First-principles data

Q: What does rev-vdW-DF2 give for monoclinic mercury gallium chloride HgGaCl₄ (space group C2/m)?
A: The calculated density is 3.81 g/cm^3 and the energy above the convex hull of competing phases is 33 meV per atom.